DFT results

When ordered Sn0.875Ge0.125O2 (Immm) is calculated with r²SCAN, the α_V/3 at 300 K is 3.9 ×10⁻⁶ K⁻¹, the average linear CTE (300–1000 K) is 5.3 ×10⁻⁶ K⁻¹, the full-QHA average linear expansion coefficient α at 300 K is 4.0 ×10⁻⁶ K⁻¹, the Gruneisen constant at 300 K is 0.91, the isochoric temperature derivative of pressure at 300 K is 2.4 MPa/K and the zero-point volume expansion is 0.63 % of volume. When rutile MgF2 (P42/mnm) (+3% biaxial strain in the (110) plane, other dimensions held) is calculated with G0W0+BSE, the binding energy E_b of the lowest-energy direct exciton is 1.661 eV, the lowest dipole-allowed exciton energy is 9.611 eV and the refractive index n at 589 nm with electron-hole interaction is 1.379. As measured, unstrained MgF2 (P42/mnm) has a refractive index of 1.39 (at 633 nm). When Mg2ZrTiO6 (R3) is calculated with HSE06+BSE, the binding energy E_b of the lowest-energy direct exciton is 1.069 eV, the lowest dipole-allowed exciton energy is 4.442 eV, the lowest photon energy hν with α ≥ 10 μm⁻¹ is 4.467 eV, the spectral reflectance at 589 nm is 14.21 % and the n(589 nm) is 2.210. We ran HSE06 with spin–orbit coupling on holes in the valence band of ordered Mg0.2Cd0.8O (I4/m) and found that its maximum PF/τ at 300 K is 43 ×10¹⁰ W/(m K² s), its maximum PF/τ at 600 K is 81 ×10¹⁰ W/(m K² s) and its maximum PF/τ at 900 K is 100 ×10¹⁰ W/(m K² s). When FeAu2 (I4/mmm) is calculated with HSE06, the computed electronic band gap is 0.00 eV. When the H_i defect in Mg2Te3Zn (Cc) (at the chemical potential limit most favorable to the defect) is calculated with r2SCAN+rVV10 with HSE06 band edges, the formation energy (E_F = E_g/2) is 1.70 eV. We ran r2SCAN+rVV10 on C10H9ClN2O6 (P-1) and found that its mean Bader charge on carbon atoms is 0.29 e, its mean Bader charge on hydrogen atoms is 0.07 e, its mean Bader charge on oxygen atoms is -0.70 e, its mean Bader charge on nitrogen atoms is 0.41 e and its mean Bader charge on chlorine atoms is -0.12 e. We ran r2SCAN+rVV10 on strontium arsenide (P-3m1) and found that its ω_max is 202 cm-1, its highest Γ-point LO phonon wavenumber is 202 cm-1, its mean vibrational frequency is 113 cm-1, its Debye temperature Θ_D based on the mean phonon frequency ⟨ω⟩ is 217 K, its largest frequency gap in the phonon band structure is 0 cm-1 and its zero-point vibrational energy is 21.1 meV/atom. We ran r²SCAN on Rb3GaO3 (C2/m) (at 300 K) and found that its ω at 50% κ_ph accumulation (100 nm grains) is 43 cm-1 and its ω at 90% κ_ph accumulation (100 nm grains) is 312 cm-1. When Ca4Ag3Sn (R-3m) is calculated with r²SCAN (remark: metallic, and in good metals electrons carry most of the heat), the B/G ratio is 1.78, the P-wave velocity V_P is 3.84 km s⁻¹, the transverse sound velocity is 2.18 km s⁻¹, the mean sound velocity v_m is 2.42 km s⁻¹, the Debye temperature is 244 K and the theoretical minimum κ_L is 0.52 W/m·K. When fcc iridium is calculated with revPBE, the incompressibility is 338 GPa. Measurements on it find a bulk modulus of 360 GPa (fcc, 300 K, MgO pressure medium, to 35 GPa, XRD compression). When the Ti_Hf defect in Ca3HfPd4 (P4/mmm) (1-in-4 replacement) is calculated with BEEF-vdW, the ΔE_sub is 0.57 eV. We ran HSE06 on Na2Pb3Te4 (C2/m) and found that its computed direct band gap is 1.88 eV, its computed band gap including spin-orbit coupling is 1.11 eV and its computed lowest direct bandgap including spin-orbit interaction is 1.15 eV. When electrons in the conduction band of strontium hydride bromide (P4/nmm) is calculated with HSE06 with spin–orbit coupling, the (PF/τ)_max (300 K, abs(S) ≥ 100 μV/K) is 3.2 ×10¹⁰ W/(m K² s), the (PF/τ)_max (600 K, abs(S) ≥ 100 μV/K) is 11 ×10¹⁰ W/(m K² s) and the (PF/τ)_max (900 K, abs(S) ≥ 100 μV/K) is 37 ×10¹⁰ W/(m K² s). We ran HSE06 with spin–orbit coupling on electrons in the conduction band of GePtS2Se (C2/m) and found that its (PF/τ)_max (300 K, abs(S) ≥ 100 μV/K) is 2.6 ×10¹⁰ W/(m K² s), its (PF/τ)_max (600 K, abs(S) ≥ 100 μV/K) is 7.6 ×10¹⁰ W/(m K² s) and its (PF/τ)_max (900 K, abs(S) ≥ 100 μV/K) is 33 ×10¹⁰ W/(m K² s). When BaBi4Cs3O12 (Im-3m) is calculated with G0W0 from r2SCAN, the G0W0 band narrowing at the Fermi level (r2SCAN starting point) is -22 %, the r2SCAN+G0W0 occupied QP bandwidth is 12.06 eV and the G0W0 quasiparticle weight at the Fermi level (r2SCAN starting point) is 0.60. When IrNbTa2 (Fm-3m) is calculated with PET-MAD-S 1.6 (machine-learned potential), the minimum optical phonon frequency ω_min at the Γ point (imaginary modes negative) is 117.3 cm-1. When RhPdPtSb (P4/nmm) is calculated with r²SCAN, the V_zz at the Rh nucleus is 2.68 ×10²¹ V/m², the Rh quadrupolar asymmetry parameter η_Q is 0.00, the V_zz at the Pd nucleus is -5.06 ×10²¹ V/m², the Pd quadrupolar asymmetry parameter η_Q is 0.00, the Pd quadrupolar coupling magnitude is 80.8 MHz and the highest NQR transition frequency for Pd is 24.2 MHz. We ran r2SCAN+rVV10 on BiLaS3 (P21/m) (600 K) and found that its ω at 50% κ_ph accumulation (100 nm grains) is 48 cm-1 and its ω at 90% κ_ph accumulation (100 nm grains) is 148 cm-1. We ran r2SCAN+rVV10 on In2SeSn (I-42d) (600 K) and found that its phonon thermal conductivity (κ_ph) is 1.7 W/m·K, its lattice thermal conductivity without isotope scattering is 1.7 W/m·K, its lattice thermal conductivity at a grain size of 100 nm is 1.1 W/m·K, its lattice thermal diffusivity is 1.4 mm²/s, its volumetric specific heat at constant volume is 1.26 MJ/(m³ K) and its heat-capacity-weighted mean anharmonic linewidth relative to frequency (%) is 5.1. When RbKCdH4 (Cmcm) is calculated with r²SCAN, the hull distance is 17 meV/atom, the energy of cohesion is 1.94 eV per atom and the mass density is 2.80 g cm⁻³. We ran r2SCAN+rVV10 on Fm-3m SrCl2(111) on P-3m1 HfS2(0001), fit 2 and found that its ideal work of separation is 0.178 J/m², its shortest film–substrate distance is 3.25 Å and its interface dipole Δ is -0.0119 eV. We ran HSE06 with spin–orbit coupling on electrons in the conduction band of Bi3O6Sc (R-3) and found that its maximum PF/τ at 300 K is 6.7 ×10¹⁰ W/(m K² s), its maximum PF/τ at 600 K is 14 ×10¹⁰ W/(m K² s) and its maximum PF/τ at 900 K is 19 ×10¹⁰ W/(m K² s). When As6TiY5 (C2/m) is calculated with r²SCAN, the bare conduction-electron plasma energy E_p is 2.72 eV, the minimum principal-axis bare plasma energy ħω_p,min is 2.55 eV, the lowest-energy plasmon is 16.65 eV, the α_s (opaque sample) is 61 %, the VLT (10 nm film) is 34 % and the width of the photon-energy range with hyperbolic dispersion is 0.00 eV. We ran r²SCAN on Cd2HfO6Pb (R3) and found that its Hf 5d electron count per atom (filled states) is 1.7, its normalized first moment of the occupied Hf 5d projected density of states about the VBM is -2.92 eV, its O 2p electron count per atom (filled states) is 5.1 and its normalized first moment of the occupied O 2p projected density of states about the VBM is -1.86 eV. When P on As's site in CaAs (P-62m) (site 2e at 0 0 0.29, in the growth that favours it most) is calculated with r2SCAN+rVV10 with HSE06 band edges, the formation energy (E_F = E_g/2) is 0.11 eV. We ran r²SCAN on Zr2PdSi2 (P4/mbm) and found that its density of states within about 0.2 eV of the Fermi energy is 0.376 states/eV per atom. We ran r2SCAN with spin–orbit coupling on holes in the valence band of CaSn4Te5 (Immm) (remark: The undoped crystal's own electrons and holes change the coefficient by 10 μV/K or more up to 10¹⁸ per cm³ at 600 K and up to 10¹⁹ at 900 K, and the second set's often at heavier doping and lower temperature too. Those values hang on the gap, and on giving electrons and holes the same relaxation time. r2SCAN usually makes a gap too narrow. HSE06 gives these bands a gap of 0.40 eV) and found that its absolute Seebeck coefficient S(T = 300 K) at doping level N = 1e+18 cm⁻³ is 229 μV/K, its absolute Seebeck coefficient S(T = 300 K) at doping level N = 1e+19 cm⁻³ is 94 μV/K, its absolute Seebeck coefficient S(T = 300 K) at doping level N = 1e+20 cm⁻³ is 84 μV/K and its absolute Seebeck coefficient S(T = 300 K) at doping level N = 1e+21 cm⁻³ is 26 μV/K. When Ba7Ir6O19 (C2/m) is calculated with r²SCAN, the enthalpy of formation is -1.90 eV per atom. When CdCu2Se2SiTe2 (Fmm2) is calculated with HSE06, the enthalpy of formation is -0.40 eV per atom. When As2MoO9Rb2 (P-1) is calculated with r2SCAN shifted to the HSE06 gap, the refractive index at 589 nm at 17° to the c axis is 1.74, the refractive index at 589 nm for light polarized at 6° to a is 1.78 and the refractive index for 589 nm light polarised at an angle of 33° to the b-axis is 1.86. When Sr_Hf–Sr_Hf in monoclinic hafnium oxide (P21/c) is calculated with HSE06 (remark: the host may rearrange around Sr_Hf–Sr_Hf(+1); a lower state of Sr_Hf–Sr_Hf(+1) may be missing), the defect magnetic moment μ in the q = +1 state is 1 Bohr magnetons.